First-principles data

Task: estimate the PET-OMat-S (machine-learned potential) result for Ca2O3Zn [Immm].
Answer: unit cell volume 153.7 Å³ and number of formula units Z 2

Q: What does r2SCAN meta-GGA give for L10 FeNi [P4/mmm]?
A: The unit cell volume (2 atoms) is 22.32 Å³ and the volume per atom is 11.16 Å³.

Task: estimate the DFT (PBEsol) result for Bi2CaO6Sr [R3].
Answer: volume of the conventional unit cell (hexagonal axes) 459.3 Å³ and number of formula units Z 3

Q: What does r2SCAN meta-GGA give for C2SeSnZr4 [P-6m2]?
A: The volume of the unit cell is 138.6 Å³ and the number of formula units Z is 1.

Q: What does DFT (PBEsol) give for η-AuSn4 [Ccce]?
A: The volume of the conventional unit cell is 498.0 Å³ and the number of formula units Z is 4.

Q: What does r2SCAN meta-GGA give for Co2Rh [C2/m]?
A: The volume of the conventional unit cell (Z = 4) is 144.7 Å³.

Q: What does r2SCAN meta-GGA give for AgAl12Mg16 [Cm]?
A: The unit cell volume (Z = 2) is 1130 Å³.

Task: estimate the DFT (PBE) result for Be2MnTc [P4/nmm].
Answer: conventional cell volume (8 atoms) 85.84 Å³